With r2SCAN and r2SCAN+rVV10, we obtain for Ba$_2$YInS$_5$ (space group Cmc2$_1$, orthorhombic) a total (electronic + ionic) dielectric constant of 12.7.

With HSE06 + SOC, we obtain for electrons in the conduction band of Cu$_2$Ga$_2$Te$_3$S (space group C2, monoclinic) a Seebeck coefficient (1e+18 cm⁻³ doping, 600 K) of -434 uV/K, a Seebeck coefficient (1e+19 cm⁻³ doping, 600 K) of -259 uV/K, a Seebeck coefficient (1e+20 cm⁻³ doping, 600 K) of -133 uV/K and a Seebeck coefficient (1e+21 cm⁻³ doping, 600 K) of -66 uV/K.

With DFT-r2SCAN, we obtain for the Zn 2p level in RhZn (space group Pm$\bar{3}$m, cubic) (reference: zinc, in space group 194) a BE relative to E$_F$ of 1020.45 eV, a XPS chemical shift of -1.35 eV, an initial-state contribution to the core-level shift of -1.42 eV and a relaxation contribution to the binding energy shift of 0.07 eV.

With MACE-MPA-0 (machine-learned potential), we obtain for Yb2Eu2Bi2O (space group I4/mmm) (+4.5% biaxial strain in the (001) plane) a strain-induced change in total energy of 37.40 meV per atom and an average in-plane stress (σ$_{xx}$ + σ$_{yy}$)/2 (tensile > 0) of 4.204 GPa.

With DFT-r2SCAN, we obtain for the (0 0 1) surface plane of Sc$_3$MgIn$_4$ (space group I4/mmm, tetragonal) (2 In termination above Sc) a work function Φ of 4.04 eV.

With DFT-r2SCAN, we obtain for BaMg3Zn (space group P21/m) (remark: elastically unstable) a ρ$_{calc}$ of 3.24 g/cm^3.

With DFT-r2SCAN, we obtain for Mg$_3$Ni$_2$Ge$_2$ (space group Pbcm, orthorhombic) a resistivity–mean free path product along the worst axis of 43.2 ×10⁻¹⁶ Ω m².

With Boltzmann equation in PET-MAD, on a structure that the potential relaxed and DFT didn't, we obtain for NaBeAs (space group P6$_3$/mmc, hexagonal) (temperature: 300) an average phonon thermal conductivity at 300 K from Boltzmann transport with an ML potential of 13.23 W/m-K, a largest principal value of the lattice thermal conductivity tensor at 300 K (machine learning interatomic potential, phonon BTE) of 18.13 W/m-K, a lattice thermal conductivity along the least conductive direction at 300 K (BTE, machine-learned potential) of 3.42 W/m-K, a ratio of κ$_L$ along the most conductive direction to that along the least conductive at 300 K (Boltzmann transport, ML interatomic potential) of 5.31, an average isotopically pure lattice thermal conductivity at 300 K (BTE, machine-learning potential) of 13.23 W/m-K and a mean relative phonon linewidth at 300 K (BTE, machine-learning potential) of 1.00 %.

Calculations on non-crystalline Zn–Ge–Si–In–O (16.5 at.% Zn, 11.8 at.% Ge, 7.9 at.% Si, 3.1 at.% In and 60.6 at.% O) with r2SCAN+rVV10 (remark: a learned potential made the glass) yield a harmonic phonon specific heat at 500 K of 0.616 J/g·K and a harmonic phonon specific heat at 600 K of 0.641 J/g·K.

With DFT-r2SCAN, we obtain for TiRh7 (space group Fm-3m) (+2% biaxial strain in the (110) plane, other dimensions held) a calculated energy gap of 0.00 eV.

With DFT-r2SCAN, we obtain for the (0 1 0) surface plane of potassium erbium bis(sulfate) (space group P2$_1$/c, monoclinic) (O termination above K) a surface relaxation Δz of the outer O atoms (relative to the slab center, outward positive) of -0.17 angstrom.

With DFT-r2SCAN, we obtain for SrPd$_5$Ge$_3$ (space group Cmcm, orthorhombic) a mean Bader charge on strontium atoms of 1.46 e, a mean Bader charge on palladium atoms of -0.41 e and a mean Bader charge on germanium atoms of 0.19 e.